Simulation summary

We ran r²SCAN on HfNb2Al [P2_1/m] and found that its resistivity times mean free path along worst axis is 26.2 ×10⁻¹⁶ Ω m².

We ran r²SCAN on Sc3RuGa3Ge2 [P-62m] and found that its resistivity times mean free path along worst axis is 48.6 ×10⁻¹⁶ Ω m².

When Hf3Pd2N [Cmmm] is calculated with r²SCAN, the resistivity times mean free path along worst axis is 17.5 ×10⁻¹⁶ Ω m².

When BaAg9Zn3 [C2/m] is calculated with r²SCAN, the resistivity times mean free path along worst axis is 15.8 ×10⁻¹⁶ Ω m².

When CoPdO4 [P2_1/c] is calculated with r2SCAN+U, the resistivity times mean free path along worst axis is 31.2 ×10⁻¹⁶ Ω m² and the spin polarisation of current is -100 %.

When La2IrInC [P4/mmm] is calculated with r²SCAN, the resistivity times mean free path along worst axis is 15.7 ×10⁻¹⁶ Ω m².

We ran r²SCAN on Nb8Mo [I4/mmm] and found that its resistivity times mean free path along worst axis is 6.24 ×10⁻¹⁶ Ω m².

We ran r²SCAN on Y4Rh9Ge5 [R-3m] and found that its resistivity times mean free path along worst axis is 33.7 ×10⁻¹⁶ Ω m².

When VRuRh2 [P4/mmm] is calculated with r²SCAN, the resistivity times mean free path along worst axis is 7.21 ×10⁻¹⁶ Ω m².

We ran r²SCAN on Pd8Bi2As [C2/m] and found that its resistivity times mean free path along worst axis is 24.9 ×10⁻¹⁶ Ω m².

We ran r²SCAN on Y2AgIn8 [P4/mmm] and found that its resistivity times mean free path along worst axis is 23.5 ×10⁻¹⁶ Ω m².

We ran r²SCAN on Cr2GeN [R-3m] and found that its resistivity times mean free path along worst axis is 36.7 ×10⁻¹⁶ Ω m².

We ran r²SCAN on La2Rh2PtSi3 [Amm2] and found that its resistivity times mean free path along worst axis is 25.2 ×10⁻¹⁶ Ω m².

When AuHf4N2S [P-6m2] is calculated with r²SCAN, the resistivity times mean free path along worst axis is 36.7 ×10⁻¹⁶ Ω m².

When Ba2Ag2In [P4/mbm] is calculated with r²SCAN, the resistivity times mean free path along worst axis is 19.6 ×10⁻¹⁶ Ω m².

We ran r²SCAN on Sr2Ag4SnGe3 [P-4m2] and found that its resistivity times mean free path along worst axis is 20.3 ×10⁻¹⁶ Ω m².

We ran r²SCAN on LaNi5P2 [Immm] and found that its resistivity times mean free path along worst axis is 20.4 ×10⁻¹⁶ Ω m².

When Pd8ZnSb2 [Immm] is calculated with r²SCAN, the resistivity times mean free path along worst axis is 20.6 ×10⁻¹⁶ Ω m².

When NbMnIr6 [P-6m2] is calculated with r²SCAN, the resistivity times mean free path along worst axis is 15.6 ×10⁻¹⁶ Ω m².

When Cs2NpV3F12 [C2/m] is calculated with r2SCAN+U, the resistivity times mean free path along worst axis is 770 ×10⁻¹⁶ Ω m² and the spin polarisation of current is 100 %.

When MnCo3Ga2 [P-3m1] is calculated with r²SCAN, the resistivity times mean free path along worst axis is 421 ×10⁻¹⁶ Ω m².

We ran r²SCAN on SrIrGa3Al [Pmma] and found that its resistivity times mean free path along worst axis is 31.1 ×10⁻¹⁶ Ω m².

We ran r²SCAN on ZrNiIn5 [P4/mmm] and found that its resistivity times mean free path along worst axis is 20.8 ×10⁻¹⁶ Ω m².

When DyNiC2 [Amm2] is calculated with r²SCAN, the resistivity times mean free path along worst axis is 58.4 ×10⁻¹⁶ Ω m².